DFT results

## DyUN$_{2}$ (R$\bar{3}$m)
DFT (r2SCAN) results
unit cell volume (hexagonal axes, 12 atoms): 176.6 Å³

## Hf2NiRh5 (Pbam)
DFT (r2SCAN) results
unit cell volume: 234.6 Å³
number of atoms in the cell: 16
volume per atom: 14.66 Å³